DFT results

Task: estimate the r2SCAN+rVV10 result for Na$_{3}$PO$_{4}$ in C2.
Answer: cell volume per atom 13 Å3/atom

Q: What does r2SCAN+rVV10 give for BaMgGeBi in I4/mmm?
A: The minimum principal-axis plasma energy ħω_p,min is 1.08 eV, the planar-surface α$_{s}$ is 43 %, the localised surface plasmon Q factor (−ε$_{1}$/ε$_{2}$) for 555 nm light is 0.00, the reflectance R at λ = 555 nm is 23 % and the polarization contrast in reflectance at 555 nm is 22 points.

Q: What does r2SCAN+D4 give for CrVO4-type GaPO4 in Cmcm?
A: The magnetization M is 0.0 Bohr magnetons per atom.

Q: What does GGA-PBE give for TiInN2 in P4/mmm (remark: doubtful: it includes the strain energy of another functional's geometry)?
A: The enthalpy of mixing ΔH$_{mix}$ from the Fm$\bar{3}$m end members TiN and InN is 329.6 meV atom⁻¹.

Task: estimate the GGA-PBEsol result for Sr4TeS3 in Pm-3m.
Answer: longitudinal wave velocity of the polycrystalline aggregate 4.613 km s⁻¹, aggregate shear-wave velocity V$_{S}$ 2.713 km s⁻¹ and θ$_{D}$ from the mean sound velocity 290.4 K

Task: estimate the r²SCAN result for Cr$_{2}$Al$_{2}$S$_{5}$ in P$\bar{3}$m1.
Answer: magnetization M 0.0 Bohr magnetons per atom

Q: What does r²SCAN give for K$_{3}$Cl$_{7}$ in C2/m?
A: The theoretical density is 1.87 g/cm3, the signed distance to the hull of all other phases (positive above) is 17 meV atom⁻¹ and the atomization energy per atom is 2.55 eV per atom.

Task: estimate the r2SCAN+D4 result for C$_{2}$H$_{6}$SBr$_{4}$ in P2$_{1}$/m.
Answer: theoretical density 2.71 g/cm3 and signed distance to the hull of all other phases (positive above) 44 meV atom⁻¹

Q: What does r²SCAN give for BiPb$_{2}$InAu$_{2}$ in P$\bar{4}$m2?
A: The cell volume per atom is 27 Å3/atom.

Task: estimate the GGA-PBEsol result for CaZn5 in P6/mmm.
Answer: frequency of the lowest Γ-point optical mode (negative values denote imaginary frequencies) 74.48 1/cm

Task: estimate the r²SCAN result for VCu$_{3}$Te$_{2}$S$_{2}$ in Cmm2.
Answer: magnetization M 0.0 Bohr magnetons per atom

Q: What does PBE+D3(BJ) give for a sheet of BiSbSe$_{2}$Te in R3m (2L)?
A: The cleavage energy E$_{cl}$ is 0.4 J/m2.